Within PBEsol, a neutral Bi vacancy in a sheet of Bi2Sb2S3Te3 (20-atom cell, from the pure elements) (remark: doubtful) is found to have a formation enthalpy of 2.54 eV.
a ZrNi/Si(001) stack was studied in r2SCAN with HSE06 band edges (remark: this method failed its lab check), where its electron Schottky barrier equals 0.42 eV and its hole Schottky barrier equals 0.70 eV.
Within r2SCAN, Ba3Cu2Al9 [Immm] is found to have a compression modulus of 49 GPa.
Within HSE06, Mg4AuCu [I422, #97] is found to have a min. optical phonon freq. at Γ (imag. as negative) of 104.7 cm⁻¹.
The (110) surface of ThAu2Cd [Fm-3m] was studied in r2SCAN, where its surface formation energy equals 1.10 J/m².
Mn5Co [P-62m, #189] was studied in PBEsol, where its density of states within about 0.2 eV of the Fermi energy equals 1.239 states/eV per atom.
Within SCAN+rVV10, the (10-11) surface of Li2UN2 [P-3m1] (10.5 Å film) is found to have a net magnetization of 0.40 μB per atom.
Within HSE06 with spin–orbit coupling, CB electrons in Ba2Mg2P3 [C2/m, #12] is found to have a maximum S²σ/τ at 300 K of 9.0 ×10¹⁰ W/(m K² s), a maximum S²σ/τ at 600 K of 17 ×10¹⁰ W/(m K² s) and a maximum S²σ/τ at 900 K of 23 ×10¹⁰ W/(m K² s).
Within r2SCAN+rVV10, ordered Ba1.5Ca0.5Pd [C2/m, #12] is found to have a ΔHf of -0.40 eV per atom.
A F_Te center in Cu2CdSnTe2S2 [Fmm2, #42] (at the chemical potential limit most favorable to the defect) was studied in r2SCAN+rVV10 with HSE06 band edges, where its defect formation energy at mid-gap equals 0.92 eV.
A H_i center in GaPoBr [P2_1/c, #14] was studied in r2SCAN+rVV10 with HSE06 band edges, where its (-/+) CTL above the VBM equals 1.12 eV and its (-/+) CTL below the CBM equals 1.07 eV.
Within r2SCAN, PbMgSe2 [Pmc2_1, #26] (fixed PbCdSe2 cell) is found to have a CBM effective mass of 0.61 mₑ.